First-principles data

Task: estimate the DFT-r2SCAN result for a randomly mixed alloy of Mo0.062Al0.938P (F-43m, No. 216).
Answer: mean sizes of spin moments in atomic spheres (Mo) 1.11 μB

Q: What does r2SCAN+U give for a randomly mixed alloy of ZnVAlO4 (I41/amd, No. 141)?
A: The mean sizes of spin moments in atomic spheres (V) is 1.51 μB.

Q: What does DFT-r2SCAN give for a randomly mixed alloy of La1.75Gd0.25Sn2O7 (Fd-3m, No. 227)?
A: The mean sizes of spin moments in atomic spheres (Gd) is 6.84 μB.

Task: estimate the DFT-r2SCAN result for a random alloy of Gd2Ti1.5Ru0.5O7 (Fd-3m).
Answer: mean sizes of spin moments in atomic spheres (Gd) 6.82 μB and mean sizes of spin moments in atomic spheres (Ru) 1.20 μB